Simulation summary

* beta-carborundum: optB88-vdW unit cell volume 83.65 Å³, number of formula units Z 4, volume per atom 10.46 Å³
* Ti₂RuNi₂Al₅ [P4/mmm, No. 123]: r2SCAN unit cell volume (Z = 1) 138.6 Å³, volume per atom 13.86 Å³
* Zn3SSe2 [P3m1]: LDA unit cell volume 248.4 Å³, number of atoms in the cell 12
* LaPtAuAl₂ [P4/nmm, No. 129]: PBEsol unit cell volume 197.8 Å³, number of atoms in the cell 10
* Hf₃Te [I4̄, No. 82]: SevenNet-l3i5 (machine-learned potential) unit cell volume 709.7 Å³, number of formula units Z 8, volume per atom 22.18 Å³
* InClBr₂ [Cm, No. 8]: MACE-MPA-0+D3(BJ) (machine-learned potential) unit cell volume 480.6 Å³, number of atoms in the cell 16, volume per atom 30.04 Å³
* wurtzite InP [P63mc]: LDA unit cell volume (4 atoms) 99.55 Å³
* Ca₄NiGa [C2/c, No. 15]: r2SCAN unit cell volume 698.2 Å³, number of atoms in the cell 24, volume per atom 29.09 Å³